Simulation summary

| Formula | Symmetry | Functional | Result |
|---|---|---|---|
| SrRhSi | P4/nmm | BEEF-vdW | conventional cell volume (6 atoms) 148.7 Å³; volume per atom 24.78 Å³ |
| Mo3Se8Ta | P-6m2 | GFN1-xTB (tight binding) | conventional cell volume 237.9 Å³; number of atoms in the cell 12 |
| beta-magnesium molybdate | C2/m | SCAN | conventional cell volume (48 atoms) 635.0 Å³ |
| As2Ca2GePd4Si | Amm2 | DFT-PBEsol | conventional cell volume 360.7 Å³; number of formula units Z 2 |
| Cs4P7S28Sc4Ta | P1 | HSEsol | conventional cell volume 1163 Å³; number of formula units Z 1; volume per atom 26.44 Å³ |
| Al2As3Ga | Cc | DFT-HSE06 | conventional cell volume 550.3 Å³; number of atoms in the cell 24; volume per atom 22.93 Å³ |
| Cl6Na2PbSr | R3 | DFT-r2SCAN | conventional cell volume (hexagonal axes) 857.2 Å³; number of formula units Z 3 |
| BaO2Pd | Pnma | HSEsol | conventional cell volume (Z = 4) 291.7 Å³; volume per atom 18.23 Å³ |
| Nb3Te5Se | Cm | r2SCAN+D3(BJ) | conventional cell volume (18 atoms) 471.9 Å³; volume per atom 26.22 Å³ |
| Mo4ReS9Te | Cm | r2SCAN+D3(BJ) | conventional cell volume 563.4 Å³; number of atoms in the cell 30 |
| Al3Ru8Sn2V3 | Pm-3m | r2SCAN+rVV10 | conventional cell volume (16 atoms) 223.4 Å³ |
| HfSiO4 | I41/amd | DFT-r2SCAN | conventional cell volume (Z = 4) 258.7 Å³ |
| CuGa2Zr6 | P-62m | DFT-r2SCAN | conventional cell volume 181.9 Å³; number of formula units Z 1 |
| Ta3TiC4 | Cmmm | DFT-PBEsol | conventional cell volume 171.6 Å³; number of formula units Z 2 |
| Hf2S6Ti | C2/m | PBE+D3(BJ) | conventional cell volume 368.7 Å³; number of atoms in the cell 18 |
| C2SiW | P3m1 | DFT (LDA) | conventional cell volume 45.30 Å³; number of atoms in the cell 4; volume per atom 11.33 Å³ |